C10H15ClN4OSZn (P-1) was studied in r2SCAN+rVV10, where its nearest neighbours (Zn–Cl) equals 2.28 Å.
Within r2SCAN+rVV10, C20H18S2 (Cmc21) is found to have a nearest neighbours (C–H) of 1.08 Å, a nearest neighbours (C–C) of 1.39 Å and a nearest neighbours (C–S) of 1.76 Å.
TlCdGaF6 (Imma) was studied in r²SCAN, where its nearest neighbours (Ga–F) equals 1.87 Å, its nearest neighbours (Cd–F) equals 2.15 Å and its nearest neighbours (Tl–F) equals 2.93 Å.
Within r²SCAN, Ca6Si2Sb (Immm) is found to have a nearest neighbours (Si–Si) of 2.37 Å, a nearest neighbours (Ca–Si) of 3.00 Å and a nearest neighbours (Ca–Sb) of 3.26 Å.
Ga2CaS4 (P2_1/c) was studied in r²SCAN, where its nearest neighbours (Ga–S) equals 2.23 Å and its nearest neighbours (Ca–S) equals 2.84 Å.
Within r²SCAN, TlCd3La4 (R-3m) is found to have a nearest neighbours (La–Cd) of 3.36 Å and a nearest neighbours (La–Tl) of 3.42 Å.
Within r2SCAN+rVV10, AuTl2AsS4 (P2_1/m) is found to have a nearest neighbours (As–S) of 2.14 Å, a nearest neighbours (Au–S) of 2.30 Å and a nearest neighbours (Tl–S) of 3.04 Å.
Within r2SCAN+U+rVV10, CoO2F2 (P2/c) is found to have a nearest neighbours (O–O) of 1.21 Å and a nearest neighbours (Co–F) of 2.04 Å.
Within r²SCAN, CuZr4C2 (Cmcm) is found to have a nearest neighbours (Zr–C) of 2.29 Å and a nearest neighbours (Zr–Cu) of 2.63 Å.
Gd2Fe2I (P63/mmc) was studied in r²SCAN, where its nearest neighbours (Fe–Fe) equals 2.36 Å, its nearest neighbours (Gd–Fe) equals 2.92 Å and its nearest neighbours (Gd–I) equals 3.42 Å.
InLaTe2 (Amm2) was studied in r2SCAN+rVV10, where its nearest neighbours (In–Te) equals 2.85 Å and its nearest neighbours (La–Te) equals 3.31 Å.
Within r2SCAN+rVV10, C5H11N3S (P2_1/c) is found to have a nearest neighbours (H–N) of 1.02 Å, a nearest neighbours (C–H) of 1.09 Å, a nearest neighbours (C–N) of 1.34 Å and a nearest neighbours (C–S) of 1.69 Å.
Rb2PtBr2Cl4 (I4/mmm) was studied in r2SCAN+rVV10, where its nearest neighbours (Pt–Cl) equals 2.33 Å, its nearest neighbours (Pt–Br) equals 2.48 Å and its nearest neighbours (Rb–Cl) equals 3.53 Å.
Within r²SCAN, ScY12La3 (P4/mmm) is found to have a nearest neighbours (Y–Sc) of 3.56 Å, a nearest neighbours (Y–Y) of 3.56 Å and a nearest neighbours (La–Y) of 3.60 Å.
Within r2SCAN+rVV10, C10H18CaCl2F2N2O4 (P2_1) is found to have a nearest neighbours (C–N) of 1.32 Å, a nearest neighbours (H–Cl) of 2.15 Å and a nearest neighbours (Ca–O) of 2.27 Å.
Within r²SCAN, MnHf4N2 (Cmcm) is found to have a nearest neighbours (Hf–N) of 2.22 Å and a nearest neighbours (Hf–Mn) of 2.57 Å.
RuMn2 (Fd-3m) was studied in r²SCAN, where its nearest neighbours (Mn–Mn) equals 2.41 Å and its nearest neighbours (Mn–Ru) equals 2.83 Å.
Within r2SCAN+U+rVV10, WCs2Cl2F4 (C2/m) is found to have a nearest neighbours (W–F) of 1.96 Å, a nearest neighbours (W–Cl) of 2.44 Å and a nearest neighbours (Cs–F) of 3.14 Å.
KNa2DyCl6 (R3) was studied in r2SCAN+rVV10, where its nearest neighbours (Dy–Cl) equals 2.64 Å, its nearest neighbours (Na–Cl) equals 2.71 Å and its nearest neighbours (K–Cl) equals 3.00 Å.
C12H16B2CaO6 (P-1) was studied in r2SCAN+rVV10, where its nearest neighbours (H–O) equals 0.96 Å, its nearest neighbours (H–C) equals 1.08 Å, its nearest neighbours (C–C) equals 1.39 Å, its nearest neighbours (B–O) equals 1.45 Å and its nearest neighbours (Ca–O) equals 2.33 Å.
Within r2SCAN+rVV10, MnCsP (P4/nmm) is found to have a nearest neighbours (Mn–P) of 2.49 Å and a nearest neighbours (Cs–P) of 3.47 Å.
Within r²SCAN, ZnLa2SrO5 (I4/mcm) is found to have a nearest neighbours (Zn–O) of 1.94 Å, a nearest neighbours (La–O) of 2.32 Å and a nearest neighbours (Sr–O) of 2.85 Å.
Within r2SCAN+U+rVV10, PuCoRbCl6 (C2) is found to have a nearest neighbours (Co–Cl) of 2.46 Å, a nearest neighbours (Pu–Cl) of 2.71 Å and a nearest neighbours (Rb–Cl) of 3.23 Å.
Within r²SCAN, GaFe2YC (Cmcm) is found to have a nearest neighbours (Fe–C) of 1.83 Å, a nearest neighbours (Fe–Ga) of 2.44 Å and a nearest neighbours (Y–C) of 2.61 Å.
Fe3As2O16 (P1) was studied in r2SCAN+U, where its nearest neighbours (O–O) equals 1.20 Å, its nearest neighbours (As–O) equals 1.67 Å and its nearest neighbours (Fe–O) equals 1.86 Å.
MgAg2SbS4 (I-4) was studied in r2SCAN+rVV10, where its nearest neighbours (Mg–S) equals 2.44 Å, its nearest neighbours (Sb–S) equals 2.51 Å and its nearest neighbours (Ag–S) equals 2.54 Å.
Zn8Sc3 (Immm) was studied in r²SCAN, where its nearest neighbours (Zn–Zn) equals 2.45 Å and its nearest neighbours (Sc–Zn) equals 2.91 Å.
Within r²SCAN, Al4RhLa (Cmcm) is found to have a nearest neighbours (Rh–Al) of 2.38 Å, a nearest neighbours (Al–Al) of 2.63 Å and a nearest neighbours (La–Al) of 3.12 Å.
BaFe3P3O12 (Imma) was studied in r2SCAN+U, where its nearest neighbours (P–O) equals 1.52 Å, its nearest neighbours (Fe–O) equals 2.00 Å and its nearest neighbours (Ba–O) equals 2.73 Å.
NiWB (Pnma) was studied in r²SCAN, where its nearest neighbours (Ni–B) equals 2.10 Å and its nearest neighbours (W–B) equals 2.37 Å.
Mn4LaSr3O12 (P-42m) was studied in r2SCAN+U, where its nearest neighbours (Mn–O) equals 1.92 Å, its nearest neighbours (La–O) equals 2.55 Å and its nearest neighbours (Sr–O) equals 2.59 Å.
C4H18N2O9P2Zn (P-1) was studied in r2SCAN+rVV10, where its nearest neighbours (H–O) equals 0.98 Å, its nearest neighbours (N–H) equals 1.04 Å, its nearest neighbours (H–C) equals 1.09 Å, its nearest neighbours (P–O) equals 1.52 Å and its nearest neighbours (Zn–O) equals 1.92 Å.